CuAlSiSe₄ (space group I4̄)
functional: AM05
unit-cell volume (Z = 2): 313.4 Å³

Cu₂TlTe₂ (space group I4/mmm)
functional: DFT (r2SCAN)
unit-cell volume (Z = 2): 250.2 Å³

MgZn4S4Te (space group R3m)
functional: hybrid DFT (HSE06)
unit-cell volume (hexagonal axes): 666.4 Å³
number of formula units Z: 3

Rb₃Li₃Zn₃TeS₅ (space group Imm2)
functional: r2SCAN+rVV10
unit-cell volume: 674.7 Å³
number of formula units Z: 2

tetragonal sodium metatantalate (space group P4/mbm)
functional: DFT-PBE
unit-cell volume: 122.8 Å³
number of formula units Z: 2

Ga₂O₃ (gallium sesquioxide) (space group Fddd)
functional: DFT (r2SCAN)
unit-cell volume (80 atoms): 827.2 Å³
volume per atom: 10.34 Å³

K₂Mn₅S₆ (space group F222)
functional: DFT (r2SCAN)
unit-cell volume (Z = 4): 1285 Å³
volume per atom: 24.71 Å³

antifluorite K2O (space group Fm-3m)
functional: DFT-PBEsol
unit-cell volume: 255.7 Å³
number of atoms in the cell: 12

MgZn₂S₂Se (space group P3m1)
functional: PET-OMat-S+D3(BJ) (machine-learned potential)
unit-cell volume (6 atoms): 128.7 Å³
volume per atom: 21.46 Å³

GaAlSe3 (space group Cm)
functional: PET-OMAD-S (machine-learned potential)
unit-cell volume (Z = 4): 442.1 Å³

AcAgOSe (space group P4/nmm)
functional: DFT (r2SCAN)
unit-cell volume: 171.1 Å³
number of atoms in the cell: 8
volume per atom: 21.39 Å³

ZrCuNi₃Ga (space group R3m)
functional: hybrid DFT (HSE06)
unit-cell volume (hexagonal axes): 234.8 Å³
number of atoms in the cell: 18

BiGaO₃ (space group Cm)
functional: DFT (r2SCAN)
unit-cell volume: 130.7 Å³
number of atoms in the cell: 10
volume per atom: 13.07 Å³

CsBa₂W₂ReO₁₂ (space group P2/c)
functional: DFT (r2SCAN)
unit-cell volume: 1302 Å³
number of formula units Z: 4

In2BiTe (space group P4/mmm)
functional: DFT-PBEsol
unit-cell volume (Z = 1): 117.9 Å³

Ba₃La₃ScSe₈ (space group R3̄m)
functional: r2SCAN+rVV10
unit-cell volume (hexagonal axes): 1455 Å³
number of formula units Z: 3
volume per atom: 32.33 Å³